First-principles data

r2SCAN run on KAgCrO4 (P21/m) finished: effective mass of holes in the a direction = 2.8 mₑ, effective hole mass parallel to b = 14 mₑ, effective hole mass along the ab-plane normal = 37 mₑ
r²SCAN+rVV10 run on RbTl₂CdCl₅ (Immm) finished: hole eff. mass (c direction) = 0.40 mₑ, effective hole mass parallel to b = 1.1 mₑ, effective mass of holes in the a direction = 6.6 mₑ
r²SCAN+rVV10 run on Cs₃PrAc₂Te₆ (C2/m) finished: effective mass of holes in the a direction = 0.62 mₑ, effective hole mass parallel to b = 0.62 mₑ, effective hole mass along the ab-plane normal = 2.7 mₑ
r2SCAN run on CuHgPu₂O₈ (Pm) finished: effective hole mass parallel to b = 3.0 mₑ, effective mass of holes in the a direction = 18 mₑ
r²SCAN+rVV10 run on monoclinic MnSb₂S₄ finished: hole effective mass at 7° from the a axis = 0.54 mₑ, effective hole mass parallel to b = 0.79 mₑ, hole effective mass at 7 degrees from the direction perpendicular to the ab plane = 1.6 mₑ
r²SCAN+rVV10 run on K3Np2PuTe6 (C2/m) finished: effective hole mass parallel to b = 0.81 mₑ, hole effective mass at 2° from the a axis = 1.6 mₑ, hole effective mass at 2 degrees from the direction perpendicular to the ab plane = 16 mₑ
r²SCAN+rVV10 run on C₇H₄O₃S (P2₁/c) finished: hole mass 13° off the c-axis = 1.3 mₑ, hole effective mass at 13° from the normal to the bc plane = 12 mₑ
r²SCAN+U run on CaSc₂MoO₆ (P1) finished: hole mass 23° off [101] = 11 mₑ, hole effective mass at 15° from the b axis = 23 mₑ, hole mass 5° off [10−1] = 29 mₑ
r²SCAN+rVV10 run on FrAgAu2S2 (C2/m) finished: effective mass of holes normal to the (100) plane = 0.40 mₑ, effective hole mass parallel to b = 0.43 mₑ, hole eff. mass (c direction) = 1.1 mₑ
r²SCAN+rVV10 run on Rb₃Tl₃PbCl₈ (R-3m) finished: hole effective mass m_h* in the (001) plane = 12 mₑ, hole eff. mass (c direction) = 8.3 mₑ
r²SCAN+rVV10 run on C₄H₁₀N₄S₂ (P2₁/c) finished: effective hole mass parallel to b = 14 mₑ, hole mass 18° off the c-axis = 18 mₑ, hole effective mass at 18° from the normal to the bc plane = 20 mₑ
r2SCAN run on BaSnO3 (R-3m) finished: hole effective mass m_h* in the (001) plane = 1.8 mₑ, hole eff. mass (c direction) = 5.7 mₑ